| compound | space group | functional | ε_2 at 3 eV excluding the intraband (Drude) term | ε_2 at 5 eV excluding the intraband (Drude) term |
|---|---|---|---|---|
| YMgCuIn | No. 216 | r2SCAN | 19 | 7.5 |